Simulation summary

With r²SCAN and r²SCAN+rVV10, we obtain for GaSe (space group P-6m2) a maximum Pockels coefficient r_max of 2.17 pm/V, a largest EO figure of merit n³r of 43.9 pm/V and a maximum electro-optic figure of merit n³r/ε (ε along the field) of 4.22 pm/V.
With r²SCAN and r²SCAN+rVV10, we obtain for MoS4Se4W3 (space group P3m1, trigonal) a maximum Pockels coefficient r_max of 0.13 pm/V, a largest EO figure of merit n³r of 4.75 pm/V and a maximum electro-optic figure of merit n³r/ε (ε along the field) of 0.36 pm/V.
With DFT (r2SCAN), we obtain for Mg3MoO6 (space group R3, rhombohedral) a maximum Pockels coefficient r_max of 6.38 pm/V, a largest EO figure of merit n³r of 54.7 pm/V and a maximum electro-optic figure of merit n³r/ε (ε along the field) of 2.87 pm/V.
With DFT (r2SCAN), we obtain for Bi4MgO8 (space group P1, triclinic) a maximum Pockels coefficient r_max of 13.8 pm/V, a largest EO figure of merit n³r of 230 pm/V and a maximum electro-optic figure of merit n³r/ε (ε along the field) of 9.86 pm/V.
Calculations on ZnInAlSe4 (space group I-4) with r²SCAN and r²SCAN+rVV10 yield a maximum Pockels coefficient r_max of 3.79 pm/V, a largest EO figure of merit n³r of 60.8 pm/V and a maximum electro-optic figure of merit n³r/ε (ε along the field) of 6.39 pm/V.
Calculations on MoNb2O8 (space group P1, triclinic) with DFT (r2SCAN) yield a maximum Pockels coefficient r_max of 7.78 pm/V, a largest EO figure of merit n³r of 83.2 pm/V and a maximum electro-optic figure of merit n³r/ε (ε along the field) of 3.54 pm/V.
With DFT (r2SCAN), we obtain for LaO16V4Y3 (space group C222, orthorhombic) a maximum Pockels coefficient r_max of 0.29 pm/V, a largest EO figure of merit n³r of 2.07 pm/V and a maximum electro-optic figure of merit n³r/ε (ε along the field) of 0.18 pm/V.
With DFT (r2SCAN), we obtain for BaBe(PO4)F (space group Cc) a maximum Pockels coefficient r_max of 3.48 pm/V, a largest EO figure of merit n³r of 15.4 pm/V and a maximum electro-optic figure of merit n³r/ε (ε along the field) of 1.34 pm/V.